Computed values

Crystal  Symmetry  Theory  Result
Hf3RuOs2  Cmcm  r2SCAN  cell volume V (24 atoms) 421.4 Å³
Nb3SI3Br3Cl  P3m1  r2SCAN+rVV10  conventional cell volume (11 atoms) 302.5 Å³; volume per atom 27.50 Å³
InGaP2  P3m1  PET-OMat-S (machine-learned potential)  unit cell volume (4 atoms) 94.57 Å³
La3YAu4Ge4  C2/m  r2SCAN  unit cell volume 560.2 Å³; number of atoms in the cell 24; volume per atom 23.34 Å³
RbBrF4  I4/mcm  r2SCAN+rVV10  unit cell volume 454.1 Å³; number of atoms in the cell 24
GeSbTe2I  P-3m1  r2SCAN+D4  unit cell volume (10 atoms) 330.4 Å³
Sr3PbO4  I4mm  rVV10  volume of the conventional unit cell 287.3 Å³; number of formula units Z 2
Na2SnCl6  Fm-3m  TPSS  cell volume V 1004 Å³; number of atoms in the cell 36
AuCrF3  P1  r2SCAN+U  unit cell volume 1054 Å³; number of atoms in the cell 80
C14H18Cl2N6O6  P-1  r2SCAN+rVV10  unit cell volume 440.2 Å³; number of formula units Z 1
Pt2Ag2B  P4/mbm  r2SCAN  unit-cell volume (10 atoms) 153.2 Å³
cubic Laves phase ScNi2  -  SevenNet-0 (machine-learned potential)  unit cell volume 328.2 Å³; number of formula units Z 8